compound, symmetry, functional, result
Hf2ZrIrAu2Al3, Amm2, DFT (r2SCAN), Hf 5d projected DOS at the Fermi level (states/eV per Hf atom) 0.71; Zr 4d projected DOS at the Fermi level (states/eV per Zr atom) 0.74; Ir 5d projected DOS at the Fermi level (states/eV per Ir atom) 0.28; Au 5d projected DOS at the Fermi level (states/eV per Au atom) 0.11; Al 3p projected DOS at the Fermi level (states/eV per Al atom) 0.25
Hf2NiGe2, C2/m, DFT (r2SCAN), Hf 5d projected DOS at the Fermi level (states/eV per Hf atom) 0.83; Ni 3d projected DOS at the Fermi level (states/eV per Ni atom) 0.51; Ge 4s projected DOS at the Fermi level (states/eV per Ge atom) 0.009; Ge 4p projected DOS at the Fermi level (states/eV per Ge atom) 0.13
MoCr2, Cmcm, DFT (r2SCAN), Mo 4d projected DOS at the Fermi level (states/eV per Mo atom) 0.25; Cr 3d projected DOS at the Fermi level (states/eV per Cr atom) 0.21
Sc3HfAl8, R3m, DFT (r2SCAN), Sc 3d projected DOS at the Fermi level (states/eV per Sc atom) 0.73; Hf 5d projected DOS at the Fermi level (states/eV per Hf atom) 0.78; Al 3p projected DOS at the Fermi level (states/eV per Al atom) 0.13
YRuPd2Ga4, R-3m, DFT (r2SCAN), Y 4d projected DOS at the Fermi level (states/eV per Y atom) 0.61; Ru 4d projected DOS at the Fermi level (states/eV per Ru atom) 0.84; Pd 4d projected DOS at the Fermi level (states/eV per Pd atom) 0.24; Ga 4s projected DOS at the Fermi level (states/eV per Ga atom) 0.037; Ga 4p projected DOS at the Fermi level (states/eV per Ga atom) 0.28
Nb4ZnC2, Cmcm, DFT (r2SCAN), Nb 4d projected DOS at the Fermi level (states/eV per Nb atom) 0.64; Zn 3d projected DOS at the Fermi level (states/eV per Zn atom) 0.031; C 2p projected DOS at the Fermi level (states/eV per C atom) 0.062
YAu8, I4/mmm, DFT (r2SCAN), Y 4d projected DOS at the Fermi level (states/eV per Y atom) 0.54; Au 5d projected DOS at the Fermi level (states/eV per Au atom) 0.092
Ru2Al3, I4/mmm, DFT (r2SCAN), Ru 4d projected DOS at the Fermi level (states/eV per Ru atom) 0.30; Al 3p projected DOS at the Fermi level (states/eV per Al atom) 0.14